Simulation summary

BaCrN2 in Cmce | r2SCAN | conventional cell volume (Z = 8): 519.4 Å³